Compound; Symmetry; Method; Remark; Result
K₂LiMnF₆; Fm-3m; PBE+U; another spin order may be lower; magnetic moment 4.0 μB per formula unit
ZnMo₈O₁₀; I4₁; r²SCAN+U; -; magnetic moment 0.00 μB per formula unit
Tl₄MnSnF₁₂; R-3m; GGA-PBEsol; another spin order may be lower; total magnetic moment 3.00 μB per formula unit
Ba₆Si₂O₉S; Fm-3m; r²SCAN; -; magnetic moment per formula unit 0.00 μB
CoMn; P4/mmm; r²SCAN; "doubtful: the cell isn't fully relaxed; other calculations of this phase find no net moment"; magnetic moment 1.41 μB per formula unit
Y₄P₃; Pm-3m; r²SCAN; -; magnetic moment per formula unit 0.00 μB
Nb2Mn3Al; P63/mmc; r²SCAN; -; total spin moment per formula unit 0.00 μB
Rb₂NiCl₅; P4/mmm; r²SCAN+U+rVV10; -; magnetic moment 0.00 μB per formula unit
Cu₃(P₂O₇)₂; P-1; r²SCAN; -; net moment 0.00 μB/formula unit
rhombohedral sodium metaniobate; R3c; r²SCAN; -; magnetic moment per formula unit 0.00 μB
Cu2HgSnSe2S2; C2; r²SCAN+rVV10; -; net magnetic moment 0.00 μB/formula unit
Lu₃GeO₅N; Cmc2₁; GGA-PBE; -; magnetic moment 0.00 μB per formula unit